- GeSn3O8 (P-4m2): PET-OMat-S (machine-learned potential) conventional cell volume 160.8 Å³, number of formula units Z 1
- MgScCu2 (Fm-3m): HSEsol unit cell volume 255.1 Å³, number of formula units Z 4